Calculations on a (10-10) slab of Na4Tl4Al6Si6O24BrF [R3] with r2SCAN yield a surface energy per unit area of 1.1 J/m^2.
With r2SCAN, we obtain for a (010) slab of Zr3PdPt2In2Ga [Amm2] (top layer half a layer of ZrPdGa, then In) a surface energy per unit area of 1.7 J/m^2.
With r2SCAN, we obtain for a (100) slab of dihafnium silicide [Pnma] a surface energy per unit area of 2.1 J/m^2.
Calculations on a (114) slab of MgFe2Ir4Be [I41/amd] with r2SCAN yield a surface energy per unit area of 2.6 J/m^2.